compound & space group & case & theory & remark & maximum zone-center phonon frequency (no LO-TO splitting) [cm⁻¹] \\
\hline
NiSeO3 & Pnma & - & r2SCAN+U & without LO-TO splitting & 780 \\
AlAs$_{2}$B & #115 & (001) plane strained biaxially by -1% & DFT (r2SCAN) & without LO-TO splitting & 620 \\
Bi$_{12}$O$_{20}$Sn & #197 & - & DFT (r2SCAN) & without LO-TO splitting & 642 \\
HfMnRu$_{2}$ & #123 & - & DFT-PBEsol & without LO-TO splitting & 238 \\
HfCuSn & P-6m2 & - & SevenNet-l3i5 (machine-learned potential) & without LO-TO splitting & 213 \\
InY$_{2}$Zn & #225 & (110) plane strained biaxially by +1.5% & DFT (r2SCAN) & without LO-TO splitting & 153 \\
MgSbF5 & P21/c & - & DFT (r2SCAN) & without LO-TO splitting & 590 \\
CuIrS$_{4}$Sn & #74 & - & DFT (r2SCAN) & without LO-TO splitting & 388 \\
Ti5AlC2 & P-6m2 & - & DFT-PBEsol & without LO-TO splitting & 651 \\
LaNiSi$_{2}$ & #166 & at the lattice parameters of SrNiSi$_{2}$ & MACE-MPA-0 (machine-learned potential) & without LO-TO splitting & 306 \\
Mo$_{2}$S$_{6}$W & #156 & - & r2SCAN+rVV10 & without LO-TO splitting & 473 \\
AlO$_{3}$Ru & #221 & - & BEEF-vdW & without LO-TO splitting & 543 \\
AuMoPt$_{2}$ & #123 & at the lattice parameters of MoPt$_{2}$Cu & SevenNet-l3i5 (machine-learned potential) & without LO-TO splitting & 316 \\
Al$_{5}$S$_{4}$Si & #87 & - & DFT-PBEsol & without LO-TO splitting & 394 \\
U2Ti & P6/mmm & - & DFT (r2SCAN) & without LO-TO splitting & 232 \\
B$_{2}$Re & #166 & - & hybrid DFT (HSE06) & without LO-TO splitting & 889 \\